According to derived from displacements and Berry phases for the dielectric response (r2SCAN+U), V₃Mn₂O₈ (C2/m) has a mean polar phonon frequency of 217 cm^-1.